Calculated properties

formula	space group	theory	result
B2 MgLa	-	r2SCAN	rms vibrational amplitude of lanthanum along a single axis at T = 0 K 0.044 angstrom; rms vibrational amplitude of magnesium along a single axis at T = 0 K 0.068 angstrom
cubic FeSe2	Pa-3	r2SCAN	rms vibrational amplitude of iron along a single axis at T = 0 K 0.036 angstrom; rms vibrational amplitude of selenium along a single axis at T = 0 K 0.034 angstrom